| formula | symmetry | theory | largest local magnetic moment (spin contribution) [μB] |
|---|---|---|---|
| C$_{14}$H$_{14}$NiO$_{16}$ | P-1 | DFT-HSE06 | 1.763 |